Computed values

Ag2SeO3 (P2_1/c), interstitial hydrogen (H_i) | r2SCAN with HSE06 band edges (remark: further charges may be stable) | transition level above valence band (+1/-1) 2.35 eV | transition level below conduction band (+1/-1) 1.00 eV